Simulation summary

Within GGA-PBEsol, ordered InP0.375As0.25Sb0.375 (space group Pm) ((100)-plane biaxial strain: +1.5%) is found to have a lattice constant a of 7.497 Å, a lattice constant b of 8.849 Å, a lattice constant c of 7.682 Å, a density of 5.286 g/cm³, a mean distance to the nearest neighbour of 2.629 Å and a shortest distance from In to its first shell of neighbours of 2.555 Å.

Within at 1064 nm, r2SCAN carried to HSE06's gap by Miller's rule, SrGeN2 (space group I-42d) (wavelength: 1064) is found to have a phase-matched effective d at 1064 nm in the best direction of 8.19 pm/V, a phase-matched d²/n³ at 1064 nm of 5.733 pm²/V², a powder's d at 1064 nm of 8.36 pm/V and a largest d for like polarisations at 1064 nm of 11.42 pm/V.